Computed values

crystal & space group & system & theory & remark & result \\
\hline
cubic Mn2FeAl & Fm-3m & - & PET-OMat-S (machine-learned potential) & not the ground state & shear modulus (Hill average) 74.53 GPa; Young's modulus (Hill average) 178.4 GPa; elastic constant C11 133.7 GPa; elastic constant C12 80.30 GPa; elastic constant C44 143.7 GPa; Poisson's ratio (Hill average) 0.197 \\
monoclinic CdZn2SSe2 & Cm & - & r²SCAN & - & shear modulus (Hill average) 25.19 GPa; Young's modulus (Hill average) 66.75 GPa; Poisson's ratio (Hill average) 0.325; longitudinal speed of sound in a polycrystal 4.357 km/s; transverse speed of sound in a polycrystal 2.219 km/s; elastic Debye temperature 258.7 K \\
monoclinic LiSePS & Pm & - & PET-OMAD-S (machine-learned potential) & - & shear modulus (Hill average) 22.57 GPa; Young's modulus (Hill average) 55.29 GPa; Poisson's ratio (Hill average) 0.225; longitudinal speed of sound in a polycrystal 4.346 km/s; transverse speed of sound in a polycrystal 2.588 km/s; elastic Debye temperature 323.4 K \\
FrSeO2F & P21/m & - & PET-MAD-S 1.6 (machine-learned potential) & doubtful: it relaxed to a cell whose proportions differ from the given one's by over 8% & shear modulus (Hill average) 8.59 GPa; Young's modulus (Hill average) 22.12 GPa; Poisson's ratio (Hill average) 0.288; longitudinal speed of sound in a polycrystal 2.450 km/s; transverse speed of sound in a polycrystal 1.336 km/s; elastic Debye temperature 153.0 K \\
cubic TiRhCoCu & F-43m & - & MACE-MPA-0 (machine-learned potential) & - & shear modulus (Hill average) 45.91 GPa; Young's modulus (Hill average) 127.4 GPa; elastic constant C11 209.6 GPa; elastic constant C12 177.1 GPa; elastic constant C44 89.06 GPa; Poisson's ratio (Hill average) 0.387 \\
rhombohedral LaYO2 & R-3m & - & SevenNet-0+D3(BJ) (machine-learned potential) & - & shear modulus (Hill average) 26.55 GPa; Young's modulus (Hill average) 73.52 GPa; elastic constant C11 150.0 GPa; elastic constant C12 78.33 GPa; elastic constant C13 78.80 GPa; elastic constant C33 188.3 GPa \\
rhombohedral Ga3Al4P6Bi & R3m & - & PET-MAD-S 1.6 (machine-learned potential) & - & shear modulus (Hill average) 40.29 GPa; Young's modulus (Hill average) 102.0 GPa; elastic constant C11 132.4 GPa; elastic constant C12 47.10 GPa; elastic constant C13 37.54 GPa; elastic constant C33 145.5 GPa \\
orthorhombic ordered Pt2Si0.5Ge0.5 & Pmn2_1 & - & PET-OMat-S (machine-learned potential) & - & shear modulus (Hill average) 31.28 GPa; Young's modulus (Hill average) 88.25 GPa; Poisson's ratio (Hill average) 0.411; longitudinal speed of sound in a polycrystal 3.630 km/s; transverse speed of sound in a polycrystal 1.413 km/s; elastic Debye temperature 191.0 K \\
tetragonal ordered Hf0.5Zr0.5TiGe & P4mm & (1+1) SL & PET-OMAD-S (machine-learned potential) & - & shear modulus (Hill average) 47.54 GPa; Young's modulus (Hill average) 126.0 GPa; highest zone-centre vibration of the computed cell 309.3 cm⁻¹; Poisson's ratio (Hill average) 0.325 \\
rhombohedral ordered In0.2Ga0.8Sb0.6As0.4 & R3m & - & PET-OMAD-S (machine-learned potential) & - & shear modulus (Hill average) 25.00 GPa; Young's modulus (Hill average) 64.39 GPa; elastic constant C11 85.52 GPa; elastic constant C12 32.40 GPa; elastic constant C13 29.78 GPa; elastic constant C33 100.7 GPa \\
rhombohedral ordered Hg0.4Zn0.6S0.2Se0.8 & R3m & - & MACE-MPA-0 (machine-learned potential) & - & shear modulus (Hill average) 19.10 GPa; Young's modulus (Hill average) 50.90 GPa; elastic constant C11 79.63 GPa; elastic constant C12 35.10 GPa; elastic constant C13 32.25 GPa; elastic constant C33 98.84 GPa \\
tetragonal Ca2SrTi2O7 & I4/mmm & - & MACE-MPA-0 (machine-learned potential) & - & shear modulus (Hill average) 89.71 GPa; Young's modulus (Hill average) 225.4 GPa; elastic constant C11 275.6 GPa; elastic constant C12 80.63 GPa; elastic constant C13 99.80 GPa; elastic constant C33 275.7 GPa \\
Ru3Pt5 & Cmmm & - & PET-OMat-S (machine-learned potential) & - & shear modulus (Hill average) 113.5 GPa; Young's modulus (Hill average) 297.0 GPa; Poisson's ratio (Hill average) 0.308; longitudinal speed of sound in a polycrystal 4.792 km/s; transverse speed of sound in a polycrystal 2.522 km/s; elastic Debye temperature 341.4 K \\
BaFeGeO6 & P312 & - & SevenNet-l3i5 (machine-learned potential) & - & shear modulus (Hill average) 28.25 GPa; Young's modulus (Hill average) 76.19 GPa; elastic constant C11 143.0 GPa; elastic constant C12 80.75 GPa; elastic constant C13 59.00 GPa; elastic constant C33 96.92 GPa \\
triclinic MgCo4Te2Se3 & P1 & - & PET-OMat-S (machine-learned potential) & - & shear modulus (Hill average) 21.51 GPa; Young's modulus (Hill average) 56.70 GPa; Poisson's ratio (Hill average) 0.318; longitudinal speed of sound in a polycrystal 3.556 km/s; transverse speed of sound in a polycrystal 1.836 km/s; elastic Debye temperature 227.1 K \\
monoclinic TaW2Ru & C2/m & - & SevenNet-l3i5 (machine-learned potential) & - & shear modulus (Hill average) 71.32 GPa; Young's modulus (Hill average) 196.9 GPa; Poisson's ratio (Hill average) 0.381; longitudinal speed of sound in a polycrystal 4.699 km/s; transverse speed of sound in a polycrystal 2.063 km/s; elastic Debye temperature 274.7 K \\
triclinic YLuBi2O8 & P-1 & (2+2) SL & SevenNet-l3i5 (machine-learned potential) & - & shear modulus (Hill average) 50.44 GPa; Young's modulus (Hill average) 132.1 GPa; Poisson's ratio (Hill average) 0.309; longitudinal speed of sound in a polycrystal 4.663 km/s; transverse speed of sound in a polycrystal 2.451 km/s; elastic Debye temperature 344.0 K \\
monoclinic GeSbF5 & C2/c & - & GGA-PBEsol & - & shear modulus (Hill average) 11.21 GPa; Young's modulus (Hill average) 29.29 GPa; Poisson's ratio (Hill average) 0.307; longitudinal speed of sound in a polycrystal 3.295 km/s; transverse speed of sound in a polycrystal 1.740 km/s \\
tetragonal CaSnS2 & P4/mmm & - & GGA-PBEsol & - & shear modulus (Hill average) 33.15 GPa; Young's modulus (Hill average) 84.39 GPa; energy relative to the P21/m structure -21.58 meV/atom; Poisson's ratio (Hill average) 0.273; longitudinal speed of sound in a polycrystal 5.149 km/s; transverse speed of sound in a polycrystal 2.879 km/s \\
tetragonal ordered SrCuSc0.75Al0.25N & I4mm & - & SevenNet-0 (machine-learned potential) & - & shear modulus (Hill average) 14.31 GPa; Young's modulus (Hill average) 39.85 GPa; highest zone-centre vibration of the computed cell 723.7 cm⁻¹; energy of mixing from SrCuAlN and SrCuScN in the P4/nmm structure 6.097 meV/atom; Poisson's ratio (Hill average) 0.393; longitudinal speed of sound in a polycrystal 4.320 km/s \\
trigonal Mg2SeBr2 & P-3m1 & - & PET-OMAD-S+D3(BJ) (machine-learned potential) & - & shear modulus (Hill average) 19.62 GPa; Young's modulus (Hill average) 49.34 GPa; elastic constant C11 84.30 GPa; elastic constant C12 23.57 GPa; elastic constant C13 15.04 GPa; elastic constant C33 45.31 GPa \\
orthorhombic CaAuAgSiGe & C222_1 & - & PET-MAD-S 1.6 (machine-learned potential) & - & shear modulus (Hill average) 34.45 GPa; Young's modulus (Hill average) 90.90 GPa; highest zone-centre vibration of the computed cell 366.4 cm⁻¹; energy of mixing from CaAuAgGe2 and CaAuAgSi2 in the I-4m2 structure 0.539 meV/atom; Poisson's ratio (Hill average) 0.319; longitudinal speed of sound in a polycrystal 4.144 km/s \\
orthorhombic ordered Mg0.25Cd0.75Te0.5Se0.5 & Cmm2 & - & MACE-MPA-0+D3(BJ) (machine-learned potential) & - & shear modulus (Hill average) 12.24 GPa; Young's modulus (Hill average) 33.47 GPa; highest zone-centre vibration of the computed cell 267.8 cm⁻¹; energy of mixing from MgCd3Te4 and MgCd3Se4 in the P-43m structure 12.89 meV/atom; Poisson's ratio (Hill average) 0.367; longitudinal speed of sound in a polycrystal 3.367 km/s \\
Zn2LiGaSe4 & Amm2 & - & MACE-MPA-0 (machine-learned potential) & - & shear modulus (Hill average) 17.69 GPa; Young's modulus (Hill average) 46.31 GPa; Poisson's ratio (Hill average) 0.309; longitudinal speed of sound in a polycrystal 3.767 km/s; transverse speed of sound in a polycrystal 1.981 km/s; elastic Debye temperature 228.3 K \\
tetragonal BeAg2PbSe4 & I-4 & - & MACE-MPA-0 (machine-learned potential) & - & shear modulus (Hill average) 11.93 GPa; Young's modulus (Hill average) 33.08 GPa; elastic constant C11 58.33 GPa; elastic constant C12 45.51 GPa; elastic constant C13 42.78 GPa; elastic constant C33 57.73 GPa \\
CsRbLi4Sb2 & Pmm2 & - & DFT-LDA & - & shear modulus (Hill average) 12.07 GPa; Young's modulus (Hill average) 30.00 GPa; Poisson's ratio (Hill average) 0.243; longitudinal speed of sound in a polycrystal 3.151 km/s; transverse speed of sound in a polycrystal 1.837 km/s; elastic Debye temperature 198.8 K \\
rhombohedral ordered Hg0.2Cd0.8Se & R3m & - & PET-MAD-S 1.6 (machine-learned potential) & - & shear modulus (Hill average) 14.57 GPa; Young's modulus (Hill average) 39.67 GPa; elastic constant C11 71.51 GPa; elastic constant C12 37.77 GPa; elastic constant C13 33.61 GPa; elastic constant C33 76.24 GPa \\